Calculated properties

| Formula | Space group | Case | Method | Remark | Gaps to the conduction edge at other points (near k = (0, 0, 0.2)) [eV] |
|---|---|---|---|---|---|
| Lu0.75Tb0.25VO4 | I41/amd, tetragonal | random solid solution | DFT-HSE06 | 4f levels left out | 4.64 |